First-principles data

Compound & Space group & System & Theory & Remark & Result \\
\hline
brownmillerite Ca$_{2}$MnFeO$_{5}$ & - & - & r2SCAN+U & - & K/μ 2.25; compressional wave velocity 7.24 km s⁻¹; transverse sound velocity 3.82 km s⁻¹; average speed of sound 4.27 km s⁻¹; Debye temperature (Θ$_{D}$) 551 K; minimum lattice thermal conductivity 1.6 W/(m·K) \\
Rh$_{4}$AlSi$_{3}$ & #146 & - & DFT-r2SCAN & metallic, and in good metals electrons carry most of the heat & electron thermal conductivity k$_{e}$ at 300 K (WF law) 8.0 W/(m·K); K/μ 2.55; compressional wave velocity 6.31 km s⁻¹; transverse sound velocity 3.20 km s⁻¹; average speed of sound 3.59 km s⁻¹; Debye temperature (Θ$_{D}$) 453 K; minimum lattice thermal conductivity 1.3 W/(m·K) \\
FeGa$_{3}$ & #136 & inner-shell 2p electrons of Fe atoms, reference: LaFePO, in space group 129 & DFT-r2SCAN & - & binding energy with respect to the top of the valence band 706.64 eV; core-level shift -0.16 eV; initial-state CLS -0.41 eV; core-hole screening contribution to the binding energy shift 0.25 eV \\
SrCo$_{2}$SbF$_{8}$ & #2 & - & r2SCAN+U & - & N(E$_{F}$) with SOC 0.55 per eV per atom \\